Crystal, Method, Separation work [J/m²], Shortest interatomic distance across the interface [angstrom], Interface dipole [eV]
film of MgF2 (110) on BaO (100), r²SCAN+rVV10, 0.616, 1.90, 1.59